Simulation summary

According to HSE06, Ba2Sc2O5 [C2/c, no. 15] has a computed lowest direct bandgap of 4.79 eV and a computed band gap in the presence of spin-orbit coupling of 4.74 eV.

At the r2SCAN level, KMgPO4 [Pna21] shows a computed lowest direct bandgap of 5.29 eV.

According to r2SCAN, BVO [Ama2, no. 40] has a computed lowest direct bandgap of 3.08 eV.

According to GW (G0W0 from r2SCAN), Pd(BF4)F [P4/n, no. 85] has a computed lowest direct bandgap of 4.06 eV, a spectral weight of the quasiparticle peak at the VBM of 0.72 and a quasiparticle weight at the conduction band minimum of 0.67.

At the HSE06 level, Rb3ZnH5 [I4/mcm, no. 140] shows a computed lowest direct bandgap of 4.39 eV and a computed band gap in the presence of spin-orbit coupling of 4.32 eV.

According to HSE06, C2H7ClN4O4S [P-1, no. 2] has a computed lowest direct bandgap of 4.47 eV and a computed band gap in the presence of spin-orbit coupling of 4.46 eV.

At the HSE06 level, Cs2US2Cl4 [C2/m, no. 12] shows a computed lowest direct bandgap of 2.88 eV, a computed band gap in the presence of spin-orbit coupling of 2.51 eV and a computed lowest direct energy gap with spin–orbit effects of 2.55 eV.

According to HSE06, BaPuS3 [Pnma] has a computed lowest direct bandgap of 1.63 eV.

At the HSE06 level, orpiment (arsenic(III) sulfide) [P21/c, no. 14] shows a computed lowest direct bandgap of 2.94 eV. Experiment gives As2S3 (phase not stated) a smallest direct gap of 2.9 eV (single crystal, 10 K, strong direct-transition edge, optical absorption).

At the HSE06 level, RbAuF6 [R-3, no. 148] shows a computed lowest direct bandgap of 4.52 eV, a computed band gap in the presence of spin-orbit coupling of 4.48 eV and a computed lowest direct energy gap with spin–orbit effects of 4.50 eV.

According to HSE06, BiMgTi(PO4)3 [R3c, no. 161] has a computed lowest direct bandgap of 3.08 eV, a computed band gap in the presence of spin-orbit coupling of 3.06 eV and a computed lowest direct energy gap with spin–orbit effects of 3.06 eV.

At the HSE06 level, PbGaF5 [C2/c] shows a computed lowest direct bandgap of 6.35 eV, a computed band gap in the presence of spin-orbit coupling of 5.90 eV and a computed lowest direct energy gap with spin–orbit effects of 6.00 eV.

According to HSE06, LiNdOSe [P4/nmm, no. 129] (remark: 4f levels left out) has a computed lowest direct bandgap of 3.57 eV.

According to HSE06, Al3SbTe3 [P21, no. 4] has a computed lowest direct bandgap of 1.85 eV and a computed band gap in the presence of spin-orbit coupling of 1.64 eV.

According to r2SCAN+rVV10, ordered In0.5Al0.5Te [I4/mcm, no. 140] has a computed lowest direct bandgap of 0.10 eV.

At the r2SCAN level, gallium(III) oxide [Immm, no. 71] shows a computed lowest direct bandgap of 3.15 eV. As measured, Ga2O3 (β, monoclinic, C2/m) has a smallest direct gap of 4.76 eV.

At the HSE06 level, AlBPN [R3m, no. 160] shows a computed lowest direct bandgap of 2.55 eV.

At the r2SCAN level, Ba3Mn3N5 [P-1] shows a computed lowest direct bandgap of 0.27 eV.

According to HSE06, Mn2Mo3O8 [P63mc] has a computed lowest direct bandgap of 2.64 eV.

According to r2SCAN+rVV10, BaSr2CaSb2O [I4mm, no. 107] has a computed lowest direct bandgap of 1.20 eV and a computed band gap in the presence of spin-orbit coupling of 1.02 eV.

According to HSE06, ordered Ba0.5Sr0.5SnGeSbAs [P42, no. 77] has a computed lowest direct bandgap of 0.55 eV, a volumetric mass density of 5.42 g/cm³ and an energy relative to competing phases of 69 meV/atom.

According to evGW0, tetragonal CsPb2Br5 (structure from r2SCAN with the rVV10 vdW correction) has a computed lowest direct bandgap of 5.20 eV.

At the HSE06 level, Ag2SiTe3 [P21/c, no. 14] shows a computed lowest direct bandgap of 1.35 eV, a computed band gap in the presence of spin-orbit coupling of 1.02 eV and a computed lowest direct energy gap with spin–orbit effects of 1.33 eV.

According to HSE06, Ca2Hf3O8 [C2/m, no. 12] has a computed lowest direct bandgap of 5.98 eV, a volumetric mass density of 6.71 g/cm³ and an energy relative to competing phases of 44 meV/atom.

According to HSE06, α-potassium nitrate [Pnma, no. 62] has a computed lowest direct bandgap of 5.00 eV.

At the HSE06 level, GaRhO4 [P21/c] shows a computed lowest direct bandgap of 0.99 eV.

At the HSE06 level, Y2AgBiO6 [R3, no. 146] shows a computed lowest direct bandgap of 2.19 eV, a computed band gap in the presence of spin-orbit coupling of 2.08 eV and a computed lowest direct energy gap with spin–orbit effects of 2.12 eV.

According to HSE06, BaMg2P2 [P-3m1] has a computed lowest direct bandgap of 2.49 eV.

At the HSE06 level, CaTi(PO4)2 [C2/m, no. 12] shows a computed lowest direct bandgap of 4.08 eV and a computed band gap in the presence of spin-orbit coupling of 4.08 eV.

According to r2SCAN+rVV10, Sr2ZnBiAs [Cmc21] has a computed lowest direct bandgap of 0.67 eV and a computed band gap in the presence of spin-orbit coupling of 0.12 eV.

According to HSE06, SiSe [Cmc21] has a computed lowest direct bandgap of 1.14 eV.

According to HSE06, RbAg2CuTe2 [C2/m, no. 12] has a computed lowest direct bandgap of 1.12 eV and a computed band gap in the presence of spin-orbit coupling of 1.02 eV.